## Sr2Pd2Zn (No. 15)
r2SCAN results
elastic constant C44: 23.2 GPa
elastic constant C55: 29.1 GPa
elastic constant C66: 24.7 GPa
elastic constant C15: -7.9 GPa
elastic constant C25: 4.0 GPa
elastic constant C35: -3.2 GPa

## Gd2Ag2TeSe3 (No. 8)
r²SCAN+rVV10 shifted to the HSE06 gap results
calculated blueshift of the absorption onset from the bandgap: 0.53 eV
photon energy at which the direct absorption coefficient reaches 10 μm⁻¹: 2.54 eV
α_direct at λ = 589 nm: 1.6 per μm
ideal PCE at 0.5 μm absorber thickness (direct transitions only): 16.1 %

## ruthenium metal (No. 223)
r2SCAN results
lowest zone-center optical phonon frequency (negative if imaginary): 29.82 cm⁻¹

## O3-sodium cobalt oxide
r²SCAN+U results
V_zz at the Na nucleus: -1.58 ×10²¹ V/m²
Na quadrupolar asymmetry parameter η_Q: 0.00
absolute value of eQV_zz/h at the sodium nucleus: 3.97 MHz
max. NQR freq. (Na): 1.98 MHz
V_zz at the Co nucleus: -0.71 ×10²¹ V/m²
Co quadrupolar asymmetry parameter η_Q: 0.00

## RbURuO6 (No. 74)
r2SCAN results
Ru spin moment magnitude (with SOC): 1.28 μ_B

## MgZnSSe (No. 8), Al-on-Zn substitution (site 1 of 3), on 1 of 9 sublattice sites
r2SCAN results
remark: doubtful
ΔE_sub: 1.21 eV

## Ca3BCNCl2 (No. 62), at a temperature of 600 K
r2SCAN results
median speed of heat-carrying phonons along the lowest-κ direction: 2.3 km s⁻¹
median lifetime of heat-carrying phonons along the direction of lowest thermal conductivity: 2.3 ps

## PbAlRuO6 (No. 163)
r2SCAN results
electron effective mass: 2.20 mₑ

## NaLiPb2Cl6 (R3)
MACE-MPA-0 (machine-learned potential) results
bulk modulus B: 18 GPa

## Mg4Y3Cu2, slab model of the (001) surface, thickness ≈ 8 Å, indices referred to the ordered cell, Lu substituted for the outermost Y
BEEF-vdW results
remark: doubtful
density of states N(E) averaged over approximately E_F ± 0.2 eV: 0.743 states/eV per atom

## Ta3S2 (010) [Aem2] with a Ho (10-10) [P63/mmc] overlayer
r²SCAN+rVV10 results
work of separation (WoS): 2.26 J/m^2
minimum interfacial distance: 2.62 Å
contact potential: -1.43 eV

## Ta2VO6 (P42/mnm), +1% biaxial strain in the (100) plane
r²SCANh results
remark: not the ground state
largest on-site spin moment: 2.525 μ_B

## Bi7Ta3O18 (No. 1), Sn-on-Bi substitution, 1a position with (x, y, z) = (0.9, 0.7, 0.41)
r²SCAN with HSE06 band edges results
emission FWHM at 300 K for electron capture in charge state 0: 0.60 eV

## Hf2NbIn (Cmcm)
r2SCAN results
V/N: 20.6 Å3/atom

## strontium fluorosilicate (No. 166)
r2SCAN results
minimum Si–F interatomic distance: 1.69 Å
minimum Sr–F interatomic distance: 2.66 Å

## Mo3Re5 (R32)
r2SCAN results
calculated density: 16.64 g/cc
atomization energy per atom: 6.78 eV atom⁻¹
density of states at the Fermi level: 0.707 per eV per atom